Calculated properties

r2SCAN+rVV10 gives RbAgPuSe₃ (space group Cmcm) a net magnetic moment of 0.00 μB/atom. r²SCAN gives TaCrNi (space group Amm2) a net magnetic moment of 0.20 μB/atom. r²SCAN predicts that Ce₂ZrTiN₅ (space group Cmc2₁) has a net magnetic moment of 0.00 μB/atom. r²SCAN gives FeCu₃Al₆ (space group P3m1) a net magnetic moment of 0.00 μB/atom. r²SCAN predicts that Cr₂Ir₃Zn (space group P4/mmm) has a net magnetic moment of 0.00 μB/atom. r²SCAN gives LiSrSbS3 (space group P21/c) a net magnetic moment of 0.00 μB/atom. r2SCAN+U gives Rb₂NiRh₃F₁₂ (space group R3̄m) a net magnetic moment of 0.06 μB/atom. r2SCAN+rVV10 predicts that Fr₂CuCrSe₄ (space group Fddd) has a net magnetic moment of 0.12 μB/atom.